Simulation summary

MS2 run on cementite (iron carbide) finished: net moment = 6.29 μB/formula unit
GGA-PBE run on Sc2NiB2 (space group Pmmm) finished: net moment = 0.00 μB/formula unit
r2SCAN+rVV10 run on tetragonal MgCdZn₂S₄ (space group I4̄2m) finished: net moment = 0.00 μB/formula unit
r²SCAN run on Ta4PtZn2 (space group Immm) finished: net moment = 0.00 μB/formula unit
r2SCAN+rVV10 run on monoclinic RbNaSnO₃ (space group C2/c) finished: net moment = 0.00 μB/formula unit
r²SCAN run on orthorhombic LiCN (lithium cyanide) (space group Pmmn) finished: net moment = 0.00 μB/formula unit
r²SCAN run on monoclinic LiCuMn₂N₂ (space group Pm) finished: net moment = 0.00 μB/formula unit
r²SCAN run on hexagonal La₇Pd₃ (space group P6₃mc) finished: net moment = 0.00 μB/formula unit
r²SCAN run on SrSiO3 (space group Pnma) finished: net moment = 0.00 μB/formula unit
r²SCAN run on orthorhombic Mn₃Co₂RuAs₃ (space group Amm2) finished: net moment = 12.67 μB/formula unit
HSE06 run on orthorhombic SrCaSiO₄ (calcium strontium orthosilicate) (space group Pnma) finished: net moment = 0.00 μB/formula unit
r²SCAN run on triclinic NaNiVO₅ (space group P1̄) finished: net moment = 0.00 μB/formula unit